DFT results

## tetragonal HgHfPd (No. 129)
PBEsol results
cell volume V (6 atoms): 112.2 Å³

## Lu2Rh3Ge (Cmcm)
r2SCAN results
cell volume V: 409.2 Å³
number of formula units Z: 4

## spinel zinc orthostannate
HSE06 results
cell volume V (Z = 8): 646.7 Å³
volume per atom: 11.55 Å³

## tetragonal CaZr₄N₅ (No. 87)
PBEsol results
cell volume V (Z = 2): 241.5 Å³
volume per atom: 12.07 Å³

## rhombohedral NbV₂B₆ (No. 166)
r2SCAN results
cell volume V (hexagonal axes): 224.9 Å³
number of formula units Z: 3

## KAlSi3O8 (P-1)
PBEsol results
cell volume V (Z = 2): 366.1 Å³
volume per atom: 14.08 Å³

## tetragonal ordered In₀.₂Ga₀.₄Al₀.₄P (No. 119)
PET-OMAD-S (machine-learned potential) results
cell volume V (20 atoms): 424.9 Å³

## hexagonal ScBeP (No. 194)
r2SCAN results
cell volume V: 82.20 Å³
number of formula units Z: 2

## hexagonal plutonium trifluoride (No. 194)
r2SCAN results
cell volume V (Z = 2): 104.5 Å³

## Ta3C2 (P63mc)
r2SCAN results
cell volume V (Z = 2): 127.6 Å³

## monoclinic Sn₂HgSeTe₂ (No. 5)
PBEsol results
cell volume V (Z = 2): 337.2 Å³

## olivine-type LiInGeO₄
r2SCAN results
cell volume V: 326.8 Å³
number of formula units Z: 4

## monoclinic TiVSi₄ (No. 13)
CHGNet 0.3.0 (machine-learned potential) results
cell volume V: 160.8 Å³
number of formula units Z: 2

## orthorhombic NbGa (No. 65)
WC results
cell volume V (4 atoms): 65.34 Å³

## monoclinic HgP₂H₄ (No. 9)
r2SCAN results
cell volume V (28 atoms): 517.7 Å³

## wolframite-type gallium niobate
PBEsol results
cell volume V (12 atoms): 127.1 Å³